Computed values

r²SCAN run on HoPdIn [P-62m] (remark: 4f moments left out) finished: magnetic moment = 0.00 μB/formula unit